DFT results

When a neutral missing Ni atom in intermetallic NdNiAl4 (space group Cmcm) (Ni-rich) is calculated with DFT (r2SCAN), the formation enthalpy is 2.12 eV.